Computed values

cubic double perovskite barium zinc tungstate by B3LYP (remark: of the electrons alone, at long wavelengths) → RI 2.07, birefringence Δn 0.000